DFT results

Q: What does r²SCAN with spin–orbit coupling give for electrons in Sb2SeS2 in Pnma (remark: The undoped crystal's own electrons and holes change the coefficient by 10 μV/K or more up to 10¹⁸ per cm³ at 600 K and up to 10¹⁹ at 900 K, and the second set's often at heavier doping and lower temperature too. Those values hang on the gap, and on giving electrons and holes the same relaxation time. r2SCAN usually makes a gap too narrow. HSE06 gives these bands a gap of 0.73 eV)?
A: The Seebeck coefficient at 600 K (doping 1e+18 per cm³) is -531 μV/K, the Seebeck coefficient at 600 K (doping 1e+19 per cm³) is -451 μV/K, the Seebeck coefficient at 600 K (doping 1e+20 per cm³) is -262 μV/K and the Seebeck coefficient at 600 K (doping 1e+21 per cm³) is -74 μV/K.

Task: estimate the HSE06 with spin–orbit coupling result for negative charge carriers (e⁻) in Se3Y2 in Fddd, No. 70.
Answer: Seebeck coefficient at 600 K (doping 1e+18 per cm³) -583 μV/K, Seebeck coefficient at 600 K (doping 1e+19 per cm³) -386 μV/K, Seebeck coefficient at 600 K (doping 1e+20 per cm³) -198 μV/K and Seebeck coefficient at 600 K (doping 1e+21 per cm³) -56 μV/K

Task: estimate the HSE06 with spin–orbit coupling result for negative charge carriers (e⁻) in AgScCr2O8·2H2O in P-1, No. 2.
Answer: Seebeck coefficient at 600 K (doping 1e+18 per cm³) -786 μV/K, Seebeck coefficient at 600 K (doping 1e+19 per cm³) -588 μV/K, Seebeck coefficient at 600 K (doping 1e+20 per cm³) -390 μV/K and Seebeck coefficient at 600 K (doping 1e+21 per cm³) -193 μV/K

Task: estimate the HSE06 with spin–orbit coupling result for hole carriers in BaF6Zr in Cmme, No. 67.
Answer: Seebeck coefficient at 600 K (doping 1e+18 per cm³) 792 μV/K, Seebeck coefficient at 600 K (doping 1e+19 per cm³) 593 μV/K, Seebeck coefficient at 600 K (doping 1e+20 per cm³) 396 μV/K and Seebeck coefficient at 600 K (doping 1e+21 per cm³) 207 μV/K

Task: estimate the HSE06 with spin–orbit coupling result for hole carriers in BaO2Pt in Cmcm, No. 63.
Answer: Seebeck coefficient at 600 K (doping 1e+18 per cm³) 744 μV/K, Seebeck coefficient at 600 K (doping 1e+19 per cm³) 545 μV/K, Seebeck coefficient at 600 K (doping 1e+20 per cm³) 346 μV/K and Seebeck coefficient at 600 K (doping 1e+21 per cm³) 141 μV/K

Task: estimate the r²SCAN with spin–orbit coupling result for negative charge carriers (e⁻) in BeKO4P in Pna21, No. 33.
Answer: Seebeck coefficient at 600 K (doping 1e+18 per cm³) -508 μV/K, Seebeck coefficient at 600 K (doping 1e+19 per cm³) -312 μV/K and Seebeck coefficient at 600 K (doping 1e+20 per cm³) -134 μV/K

Task: estimate the r²SCAN with spin–orbit coupling result for holes in AlB2-type TiB2 in P6/mmm (remark: The undoped crystal's own electrons and holes change the coefficient by 10 μV/K or more up to 10²¹ per cm³ at 300 K, up to 10²¹ at 600 K and up to 10²¹ at 900 K, and the second set's often at heavier doping and lower temperature too. Those values, of which some even have their sign reversed, hang on the overlap, and on giving electrons and holes the same relaxation time. r2SCAN can close a real gap).
Answer: Seebeck coefficient at 600 K (doping 1e+18 per cm³) -35 μV/K, Seebeck coefficient at 600 K (doping 1e+19 per cm³) -35 μV/K, Seebeck coefficient at 600 K (doping 1e+20 per cm³) -35 μV/K and Seebeck coefficient at 600 K (doping 1e+21 per cm³) -35 μV/K

Q: What does r²SCAN with spin–orbit coupling give for holes in CuMg2GaSe4 in I-42m?
A: The Seebeck coefficient at 600 K (doping 1e+18 per cm³) is 765 μV/K, the Seebeck coefficient at 600 K (doping 1e+19 per cm³) is 567 μV/K, the Seebeck coefficient at 600 K (doping 1e+20 per cm³) is 373 μV/K and the Seebeck coefficient at 600 K (doping 1e+21 per cm³) is 197 μV/K.

Q: What does r²SCAN with spin–orbit coupling give for negative charge carriers (e⁻) in BBaF10P in P-62m, No. 189?
A: The Seebeck coefficient at 600 K (doping 1e+18 per cm³) is -526 μV/K, the Seebeck coefficient at 600 K (doping 1e+19 per cm³) is -330 μV/K and the Seebeck coefficient at 600 K (doping 1e+20 per cm³) is -150 μV/K.

Q: What does r²SCAN with spin–orbit coupling give for negative charge carriers (e⁻) in PtS2 in R-3m, No. 166 (remark: The undoped crystal's own electrons and holes change the coefficient by 10 μV/K or more up to 10¹⁸ per cm³ at 900 K, and the second set's often at heavier doping and lower temperature too. Those values hang on the gap, and on giving electrons and holes the same relaxation time. r2SCAN usually makes a gap too narrow. HSE06 gives these bands a gap of 1.55 eV)?
A: The Seebeck coefficient at 600 K (doping 1e+18 per cm³) is -720 μV/K, the Seebeck coefficient at 600 K (doping 1e+19 per cm³) is -522 μV/K, the Seebeck coefficient at 600 K (doping 1e+20 per cm³) is -326 μV/K and the Seebeck coefficient at 600 K (doping 1e+21 per cm³) is -147 μV/K.

Task: estimate the HSE06 with spin–orbit coupling result for electrons in OsAl2 in I4/mmm.
Answer: Seebeck coefficient at 600 K (doping 1e+18 per cm³) -691 μV/K, Seebeck coefficient at 600 K (doping 1e+19 per cm³) -494 μV/K, Seebeck coefficient at 600 K (doping 1e+20 per cm³) -302 μV/K and Seebeck coefficient at 600 K (doping 1e+21 per cm³) -141 μV/K

Task: estimate the r²SCAN with spin–orbit coupling result for negative charge carriers (e⁻) in BiCa2IrO8 in Cmmm, No. 65 (remark: The undoped crystal's own electrons and holes change the coefficient by 10 μV/K or more up to 10¹⁸ per cm³ at 300 K, up to 10²⁰ at 600 K and up to 10²¹ at 900 K, and the second set's often at heavier doping and lower temperature too. Those values, of which some even have their sign reversed, hang on the gap, and on giving electrons and holes the same relaxation time. r2SCAN usually makes a gap too narrow. HSE06 gives these bands a gap of 1.25 eV).
Answer: Seebeck coefficient at 600 K (doping 1e+18 per cm³) 238 μV/K, Seebeck coefficient at 600 K (doping 1e+19 per cm³) 116 μV/K, Seebeck coefficient at 600 K (doping 1e+20 per cm³) -334 μV/K and Seebeck coefficient at 600 K (doping 1e+21 per cm³) -193 μV/K

Q: What does HSE06 with spin–orbit coupling give for electrons in Ca3Lu4O9 in R3?
A: The Seebeck coefficient at 600 K (doping 1e+18 per cm³) is -472 μV/K, the Seebeck coefficient at 600 K (doping 1e+19 per cm³) is -278 μV/K and the Seebeck coefficient at 600 K (doping 1e+20 per cm³) is -110 μV/K.

Q: What does r²SCAN with spin–orbit coupling give for negative charge carriers (e⁻) in Pt3Si in C2/m, No. 12 (remark: The undoped crystal's own electrons and holes change the coefficient by 10 μV/K or more up to 10²¹ per cm³ at 300 K, up to 10²¹ at 600 K and up to 10²¹ at 900 K, and the second set's often at heavier doping and lower temperature too. Those values, of which some even have their sign reversed, hang on the overlap, and on giving electrons and holes the same relaxation time)?
A: The Seebeck coefficient at 600 K (doping 1e+18 per cm³) is 13 μV/K, the Seebeck coefficient at 600 K (doping 1e+19 per cm³) is 12 μV/K, the Seebeck coefficient at 600 K (doping 1e+20 per cm³) is 8 μV/K and the Seebeck coefficient at 600 K (doping 1e+21 per cm³) is -30 μV/K.

Q: What does HSE06 with spin–orbit coupling give for negative charge carriers (e⁻) in RhSbTh in F-43m, No. 216?
A: The Seebeck coefficient at 600 K (doping 1e+18 per cm³) is -632 μV/K, the Seebeck coefficient at 600 K (doping 1e+19 per cm³) is -434 μV/K, the Seebeck coefficient at 600 K (doping 1e+20 per cm³) is -244 μV/K and the Seebeck coefficient at 600 K (doping 1e+21 per cm³) is -96 μV/K.

Q: What does HSE06 with spin–orbit coupling give for hole carriers in O4ScTa in P21/c, No. 14?
A: The Seebeck coefficient at 600 K (doping 1e+18 per cm³) is 686 μV/K, the Seebeck coefficient at 600 K (doping 1e+19 per cm³) is 488 μV/K, the Seebeck coefficient at 600 K (doping 1e+20 per cm³) is 293 μV/K and the Seebeck coefficient at 600 K (doping 1e+21 per cm³) is 122 μV/K.